| Crystal | Space group | Functional | Result |
|---|---|---|---|
| Co<sub>9</sub>Ni | P-3m1, No. 164 | r2SCAN | mass density 9.13 g/cm³; signed distance to the hull of all other phases (positive above) 14 meV atom⁻¹; atomization energy per atom 4.71 eV atom⁻¹; N(E<sub>F</sub>) 0.79 per eV per atom |
| MgZrI4 | P3m1 | r2SCAN with spin-orbit coupling | valence-band-edge spin splitting calculated with r²SCAN 129 meV; spin splitting at the bottom of the conduction band with the r2SCAN meta-GGA 48 meV; ΔE<sub>valley</sub> (VBM, r2SCAN) 129 meV |
| HgInAlTe<sub>4</sub> | I-4, No. 82 | the Wannier-Mott model (on r2SCAN's masses and permittivity) | exciton radius in the hydrogenic Wannier-Mott model 48.1 Å; Wannier–Mott exciton Rydberg energy Ry* 0.017 eV |
| Ni<sub>2</sub>AlSi<sub>3</sub> | Pn-3m, No. 224 | r2SCAN | mass density 4.78 g/cm³; atomization energy per atom 4.95 eV atom⁻¹; N(E<sub>F</sub>) 0.19 per eV per atom |